Computed values

compound, symmetry, case, functional, energy of cleavage [J m-2]
InGaSSe, No. 160, "ultrathin sheet, 1L", LDA, 0.17
MgSiTe3, No. 160, "ultrathin sheet, 3L", rVV10, 0.39